{"compound": "Ag2 In1 Sc3", "space_group": "No. 123", "method": "OFR2", "volume of the conventional unit cell (Z = 1) [Å³]": 121.8, "volume per atom [Å³]": 20.30}
{"compound": "Pb2Pd3Ge", "space_group": "R-3m", "method": "DFT (PBE)", "unit cell volume (hexagonal axes) [Å³]": 354.0, "number of formula units Z": 3}